r²SCAN+rVV10 predicts that Mg6Ga2As2Se5 (R-3m) has a cell volume V (hexagonal axes, Z = 3) of 922.5 Å³. GGA-PBEsol gives Ti2PtSi2 (P4/mbm) a volume of the conventional unit cell (10 atoms) of 144.8 Å³. r²SCAN+rVV10 gives Th2O(PO4)2 (Cmce) a unit cell volume (52 atoms) of 858.5 Å³. GGA-PBEsol predicts that CmCl3 (P6_3/m) has a unit cell volume of 192.3 Å³ and a number of atoms in the cell of 8. GGA-PBEsol gives alpha-Li3Sb a unit cell volume of 154.2 Å³ and a number of formula units Z of 2. PBE+U gives BaGd2Te4 (Pnma) a cell volume of 1033 Å³ and a number of atoms in the cell of 28. r²SCAN+rVV10 predicts that AgCd2InS4 (Pmn2_1) has a cell volume (Z = 2) of 394.7 Å³ and a volume per atom of 24.67 Å³. r²SCAN predicts that Ti3Cu2Ga (P4/mmm) has a unit cell volume of 87.19 Å³, a number of formula units Z of 1 and a volume per atom of 14.53 Å³. r²SCAN predicts that MgCo3Zn2 (P6/mmm) has a conventional cell volume (Z = 1) of 83.34 Å³. PET-OMat-S (machine-learned potential) gives Cr2Hf2C3 (C2/m) a cell volume V of 162.9 Å³ and a number of atoms in the cell of 14. PBE+D2 predicts that Li3NbS4 (P-43m) has a conventional cell volume (Z = 1) of 214.2 Å³ and a volume per atom of 26.78 Å³. GGA-PBEsol gives LiNaMoO4 (I-4) a cell volume (14 atoms) of 225.6 Å³. r²SCAN gives SrOs2Be2 (I4/mmm) a unit cell volume of 176.4 Å³ and a number of formula units Z of 2. MACE-MPA-0 (machine-learned potential) predicts that Sr3PtO4 (I4/mmm) has a cell volume V (16 atoms) of 261.3 Å³. PET-MAD-S 1.6 (machine-learned potential) gives InSi2NbO8 (I-4m2) a unit-cell volume (24 atoms) of 255.0 Å³. MACE-MPA-0 (machine-learned potential) predicts that MnCo5As (P4/mmm) has a volume of the conventional unit cell of 83.81 Å³ and a number of formula units Z of 1.